optB86b-vdW gives Ag2Ge2Si2As5P (P1) (remark: doubtful: it includes the strain energy of another functional's geometry) a mixing energy relative to AgGeSiP3 and AgGeSiAs3 in the Cm structure of 5.633 meV/atom.